DFT results

| Compound | Space group | Theory | Result |
|---|---|---|---|
| La3Rh2Zn4 | C2/m, monoclinic | r²SCAN | ⟨q_Bader⟩(La) 1.41 e; ⟨q_Bader⟩(Rh) -1.32 e; ⟨q_Bader⟩(Zn) -0.39 e |
| Cu2ZrTeSe2 | C2/m, monoclinic | r²SCAN | ⟨q_Bader⟩(Cu) 0.26 e; ⟨q_Bader⟩(Zr) 1.86 e; ⟨q_Bader⟩(Te) -0.75 e; ⟨q_Bader⟩(Se) -0.81 e |